Calculated properties

PET-OMAD-S (machine-learned potential) run on Ge3IrLa (I4mm, #107) finished: V/N = 19.5 Å^3/atom
r²SCAN run on La2IrSi (P21/m) finished: partial DOS of La 5d states at E_F per eV and La atom = 0.91, partial DOS of La 4f states at E_F per eV and La atom = 0.091, partial DOS of Ir 5d states at E_F per eV and Ir atom = 0.39, partial DOS of Si 3p states at E_F per eV and Si atom = 0.38
r²SCAN run on Sr3CaIr2O9 (P-3m1) finished: theoretical density = 6.92 g/cm^3, decomposition energy (negative if stable) = 38 meV/atom, cohesive energy = 5.29 eV/atom, density of states at the Fermi level = 0.15 per eV per atom
r²SCAN run on CuInO6Sn2 (R3, #146), uniaxial strain ∥ [0001]: -3% finished: V/N = 12.2 Å^3/atom
r2SCAN+rVV10 run on In(101) [I4/mmm] on a DyH2(110) [Fm-3m] substrate, lattice match 4 finished: work of separation = 1.42 J/m^2, minimum interfacial distance = 3.16 Å, contact potential difference (CPD) = 2.22 eV
r2SCAN+D3(BJ)-ATM run on Li2O4Rb2Th (C2/m, #12), +2.25% biaxial strain parallel to (010) finished: V/N = 16.5 Å^3/atom
r²SCAN run on BaBi2O4 (C2/m, #12) finished: theoretical density = 6.82 g/cm^3, decomposition energy (negative if stable) = -29 meV/atom, cohesive energy = 4.40 eV/atom
r2SCAN+U+rVV10 run on Br6RbVY (P-31c, #163) finished: Curie temperature = 0.81 K, MFA critical temperature T_c = 1.6 K, asymptotic Curie temperature = 1.6 K, bandwidth of the spin-wave dispersion = 0.42 meV